DFT results

rhombohedral KCrTe₂ (#166) | rMS-RPBEl | conventional cell volume (hexagonal axes, Z = 3) 367.2 Å³
hexagonal Ta₄HgC₂PS₂ (#187) | r2SCAN meta-GGA | unit cell volume (10 atoms) 169.1 Å³
trigonal In₂SnSiO₆ (#157) | BLYP | cell volume (10 atoms) 167.8 Å³
orthorhombic ZrFe₂BC (#63) | r2SCAN meta-GGA | unit cell volume 219.4 Å³ | number of formula units Z 4